Crystal, Symmetry, System, Method, Remark, Result, experiment
strontium copper arsenide (SrCu4As2), R-3m, holes, r²SCAN + spin-orbit coupling, "The undoped crystal's own electrons and holes change the coefficient by 10 μV/K or more up to 10²¹ per cm³ at 300 K, up to 10²¹ at 600 K and up to 10²¹ at 900 K, and the second set's often at heavier doping and lower temperature too. Those values, of which some even have their sign reversed, hang on the overlap, and on giving electrons and holes the same relaxation time. r2SCAN can close a real gap. HSE06 gives these bands no gap", thermoelectric power at 900 K and a carrier density of 1e+18 cm⁻³ -19 uV/K; thermoelectric power at 900 K and a carrier density of 1e+19 cm⁻³ -19 uV/K; thermoelectric power at 900 K and a carrier density of 1e+20 cm⁻³ -19 uV/K; thermoelectric power at 900 K and a carrier density of 1e+21 cm⁻³ -11 uV/K, -
SrHg2InBi intermetallic, C2/m, -, DFT-r2SCAN, -, avg. distance from Bi to its 7 NNs 3.236 Å, -
CrCl2, Pnnm, -, B3LYP, -, formation energy per atom -1.51 eV atom⁻¹, "formation enthalpy -395.4 kJ/mol (orthorhombic, 298 K)"
Ti2MnGa intermetallic, P4/mmm, -, DFT-r2SCAN, -, B_0 161 GPa, -
C4H8Br4STe, P-1, -, r²SCAN+rVV10, -, elastic stiffness C45 -1.1 GPa; elastic stiffness C46 -0.6 GPa; elastic stiffness C56 -0.2 GPa, -
cesium gallium telluride (CsGaTe2), C2/c, -, r²SCAN + spin-orbit coupling, -, VB spin splitting 0.00 meV; valence-band spin-splitting coefficient α 0.00 eV Å; spin-orbit-induced spin splitting in the conduction band 0.00 meV; conduction band spin splitting parameter α_c 0.00 eV Å, -
CuAg2PO4, P1, -, DFT-r2SCAN, -, highest linear electro-optical (Pockels) coefficient 10.9 pm/V; (n³r)_max 126 pm/V; maximum electro-optic figure of merit n³r/ε (ε along the field) 12.7 pm/V, -
calcium lanthanum telluride (CaLa4Te5), I4/mmm, -, r²SCAN+rVV10, -, Ca 3d partial density of states at the Fermi level per eV per Ca atom 0.22; La 5d partial density of states at the Fermi level per eV per La atom 1.03; La 4f partial density of states at the Fermi level per eV per La atom 0.23; Te 5s partial density of states at the Fermi level per eV per Te atom 0.003; Te 5p partial density of states at the Fermi level per eV per Te atom 0.070, -